Q: What does rev-vdW-DF2 give for ZrTaCo6Al4 in Pmm2 (remark: another spin order may be lower)?
A: The net moment is 2.63 μB/formula unit.

Q: What does r²SCAN give for CdRb₄Br₆ in R3̄c?
A: The net moment per formula unit is 0.00 μB.

Q: What does PBE give for Al₃Mo in Pm3̄m (remark: another spin order may be lower)?
A: The total magnetization per formula unit is 0.81 μ_B.

Q: What does r²SCAN give for GdAl2 in Fd-3m?
A: The magnetic moment per formula unit is 7.57 μB.

Q: What does r²SCAN+rVV10 give for ZnLa₂Sb₄ in P4̄m2?
A: The magnetic moment is 0.00 μB per formula unit.

Q: What does r²SCAN give for ZnAg₂SiO₄ in P4₂/nnm?
A: The magnetic moment is 0.00 μB/formula unit.

Task: estimate the r²SCAN result for Hf₆CN in P3̄1c.
Answer: total spin moment 0.00 μB per formula unit

Q: What does r²SCAN+rVV10 give for Li4Pb in I4/m?
A: The net moment per formula unit is 0.00 μB.

Task: estimate the r²SCAN result for AlOs₅Ti₄ in P4/mmm.
Answer: net moment per formula unit 0.00 μB

Task: estimate the r²SCAN+rVV10 result for RuAg4 in R-3m (remark: another spin order may be lower).
Answer: magnetic moment per formula unit 1.37 μB

Q: What does PBEsol give for NiNa₂O₂ in P3̄m1 (remark: another spin order may be lower)?
A: The net magnetic moment is 1.30 μB per formula unit.

Q: What does r²SCAN give for Ca2Sn in I4/mmm?
A: The magnetic moment is 0.00 μB per formula unit.